{"formula": "Al2Ta3C", "sg": "No. 213", "case": "(100) slab, top layer Al, then Ta", "xc": "DFT (r2SCAN)", "work function [eV]": 4.20}